Calculated properties

[DFT-PBEsol] rock-salt MgSe (Fm-3m): volume of the conventional unit cell = 161.7 Å³, number of atoms in the cell = 8
[PET-MAD-S 1.6 (machine-learned potential)] Ba2YInSe5 (Cmc2_1): volume of the unit cell (36 atoms) = 1094 Å³
[DFT-r2SCAN] Na4SnSe4 (P-42_1c): volume of the conventional unit cell = 484.0 Å³, number of formula units Z = 2
[DFT-r2SCAN] LaPdAl3 (Pnma): conventional cell volume = 403.8 Å³, number of atoms in the cell = 20, volume per atom = 20.19 Å³
[DFT-r2SCAN] TaWSe (P4/nmm): unit-cell volume (Z = 2) = 113.5 Å³
[DFT-r2SCAN] CdAuF5 (P-1): volume of the unit cell = 112.8 Å³, number of atoms in the cell = 7
[DFT-r2SCAN] Ga3AlN4 (I-42m): conventional cell volume = 178.1 Å³, number of formula units Z = 2, volume per atom = 11.13 Å³
[WC] PbGeCl4 (R-3m): unit cell volume (hexagonal axes, 18 atoms) = 451.7 Å³